Computed values

Calculations on a PbO/ZrSe3 van der Waals heterostructure with HSE06 with r2SCAN's spin-orbit shift yield a computed lower sheet's gap of 1.22 eV and a computed upper sheet's gap of 3.56 eV.
Calculations on a BiClTe/PtSe2 van der Waals heterostructure with HSE06 with r2SCAN's spin-orbit shift yield a computed lower sheet's gap of 1.74 eV and a computed upper sheet's gap of 1.54 eV.
With HSE06 with r2SCAN's spin-orbit shift, we obtain for a PtTeSe/PtSeTe van der Waals heterostructure a computed lower sheet's gap of 1.13 eV and a computed upper sheet's gap of 1.13 eV.
Calculations on PbO on MoSeTe with HSE06 with r2SCAN's spin-orbit shift yield a computed lower sheet's gap of 1.59 eV and a computed upper sheet's gap of 3.56 eV.
With HSE06 with r2SCAN's spin-orbit shift, we obtain for a SnS/In2Se3-tet van der Waals heterostructure a computed lower sheet's gap of 1.504 eV and a computed upper sheet's gap of 2.126 eV.